DFT results

When tetragonal AlTi<sub>4</sub>N<sub>5</sub> (space group No. 139) is calculated with r2SCAN, the middle principal plasma frequency normalised by the highest is 1, the solar absorption efficiency of a flat surface is 31 %, the visible light transmission (VLT) at 10 nm film thickness is 68 %, the quasi-static Q<sub>LSPR</sub> (−ε<sub>1</sub>/ε<sub>2</sub>) at 800 nm is 1.94, the power reflection coefficient at 800 nm is 86 % and the polarised reflectance contrast ΔR at 800 nm is 16 points.
When YScZn (space group P4/nmm) is calculated with r2SCAN+rVV10, the middle principal plasma frequency normalised by the highest is 1, the solar absorption efficiency of a flat surface is 44 %, the visible light transmission (VLT) at 10 nm film thickness is 33 %, the quasi-static Q<sub>LSPR</sub> (−ε<sub>1</sub>/ε<sub>2</sub>) at 633 nm is 0.23, the power reflection coefficient at 633 nm is 54 % and the polarised reflectance contrast ΔR at 633 nm is 4 points.
When orthorhombic Er<sub>3</sub>Cu<sub>4</sub>Ge<sub>4</sub> (space group No. 71) is calculated with r2SCAN, the middle principal plasma frequency normalised by the highest is 0.76, the solar absorption efficiency of a flat surface is 51 %, the visible light transmission (VLT) at 10 nm film thickness is 27 %, the quasi-static Q<sub>LSPR</sub> (−ε<sub>1</sub>/ε<sub>2</sub>) at 633 nm is 0.00, the power reflection coefficient at 633 nm is 48 % and the polarised reflectance contrast ΔR at 633 nm is 2 points.
When Ba5C24F8 (space group P-3) is calculated with r2SCAN, the middle principal plasma frequency normalised by the highest is 1, the solar absorption efficiency of a flat surface is 72 %, the quasi-static Q<sub>LSPR</sub> (−ε<sub>1</sub>/ε<sub>2</sub>) at 555 nm is 0.00, the power reflection coefficient at 555 nm is 10 % and the polarised reflectance contrast ΔR at 555 nm is 8 points.
We ran r2SCAN on monoclinic Mg<sub>2</sub>WN<sub>3</sub> (space group No. 15) (remark: only rough, in a semimetal) and found that its middle principal plasma frequency normalised by the highest is 0.48.
When tetragonal LaAl<sub>3</sub>Si<sub>4</sub> (space group No. 115) is calculated with r2SCAN, the middle principal plasma frequency normalised by the highest is 1, the solar absorption efficiency of a flat surface is 27 %, the visible light transmission (VLT) at 10 nm film thickness is 15 %, the quasi-static Q<sub>LSPR</sub> (−ε<sub>1</sub>/ε<sub>2</sub>) at 300 nm is 0.99, the power reflection coefficient at 300 nm is 68 % and the polarised reflectance contrast ΔR at 300 nm is 1 points.
We ran r2SCAN on tetragonal SrCu<sub>2</sub>Sb<sub>2</sub> (space group No. 129) and found that its middle principal plasma frequency normalised by the highest is 1, its solar absorption efficiency of a flat surface is 49 %, its visible light transmission (VLT) at 10 nm film thickness is 34 %, its quasi-static Q<sub>LSPR</sub> (−ε<sub>1</sub>/ε<sub>2</sub>) at 633 nm is 0.00, its power reflection coefficient at 633 nm is 31 % and its polarised reflectance contrast ΔR at 633 nm is 17 points.